At the r2SCAN meta-GGA level, tetragonal sodium calcium fluoride Na2Ca2F7 [P-4m2] shows a hole effective mass in the ab plane of 26 m₀ and a hole effective mass along the c axis of 7.8 m₀.
According to r2SCAN+rVV10, tetragonal francium sodium cadmium selenide FrNaCdSe2 [I-4m2] has a hole effective mass in the ab plane of 2.7 m₀ and a hole effective mass along the c axis of 0.54 m₀.
At the r2SCAN meta-GGA level, SrZn2O3 [Immm] shows a hole effective mass along [010] of 0.47 m₀, a hole effective mass along the a axis of 3.6 m₀ and a hole effective mass along the c axis of 7.2 m₀.
At the r2SCAN meta-GGA level, rhombohedral silver scandium titanium selenide Ag3Sc3TiSe8 [R-3m] shows a hole effective mass in the ab plane of 0.27 m₀ and a hole effective mass along the c axis of 0.89 m₀.